Crystal & Space group & Functional & Result \\
\hline
Co1 Y1 Zn2 & Cmcm & r2SCAN + spin-orbit coupling & μ$_{orb}$ of Co (spins ∥ a) 0.063 Bohr magnetons \\
Co1 Zn3 Zr4 & P4/mmm & r2SCAN + spin-orbit coupling & orbital contribution to the Co magnetic moment with spins oriented along the c axis 0.054 Bohr magnetons; μ$_{orb}$ of Co (spins ∥ a) 0.056 Bohr magnetons \\